Task: estimate the r2SCAN with the gap of HSE06, with independent particles result for pyrochlore Y2Ti2O7 [Fd-3m].
Answer: highest principal long-wave refractive index 2.18 and energy of the single oscillator that stands for its dispersion 8.1 eV